formula & symmetry & functional & result \\
\hline
intermetallic MgCu2In & Fm-3m & mBEEF & unit cell volume 248.3 Å³; number of formula units Z 4 \\
In4AlP5 & R3m & TM & cell volume (hexagonal axes) 729.0 Å³; number of formula units Z 3; volume per atom 24.30 Å³ \\
intermetallic La3Pt4Zn7 & C2/m & DFT-r2SCAN & unit cell volume (28 atoms) 536.2 Å³ \\
intermetallic NbTa7 & P4/mmm & DFT-PBEsol & unit cell volume 141.2 Å³; number of formula units Z 1; volume per atom 17.65 Å³ \\
ZrPo2Te3 & Cmcm & r2SCAN+D4 & unit cell volume 868.6 Å³; number of formula units Z 4 \\
1T-PdTe2 & - & r2SCAN+rVV10 & unit cell volume 73.38 Å³; number of atoms in the cell 3 \\
intermetallic RhPd14Ga & Amm2 & DFT-r2SCAN & volume of the unit cell (32 atoms) 474.9 Å³; volume per atom 14.84 Å³ \\
magnesium gallium bismuth oxide (Mg2GaBiO6) & R3 & DFT-r2SCAN & unit cell volume (hexagonal axes, 30 atoms) 328.1 Å³; volume per atom 10.94 Å³ \\
Ag2Br3Cl & Pm & r2SCAN+rVV10 & cell volume 158.3 Å³; number of atoms in the cell 6 \\
lanthanum actinium copper oxide (La3AcCu2O8) & P4mm & r2SCAN+U & volume of the conventional unit cell (Z = 1) 206.2 Å³ \\
GaAlBAs3 & P3m1 & DFT-r2SCAN & volume of the conventional unit cell (6 atoms) 118.9 Å³ \\
Pb2SbF & P4/mmm & SevenNet-0 (machine-learned potential) & unit cell volume (Z = 1) 113.5 Å³ \\
lithium barium titanium sulfide (Li2BaTiS4) & I-42m & DFT-r2SCAN & volume of the conventional unit cell 369.3 Å³; number of formula units Z 2 \\
platinum palladium silicide (PtPdSi4) & R-3m & DFT-PBE & conventional cell volume (hexagonal axes) 282.6 Å³; number of atoms in the cell 18 \\
Bi12CoO20 sillenite & - & r2SCAN+U & unit cell volume 1058 Å³; number of atoms in the cell 66 \\
intermetallic BaHfBi & I4/mmm & r2SCAN+rVV10 & conventional cell volume 436.6 Å³; number of formula units Z 4 \\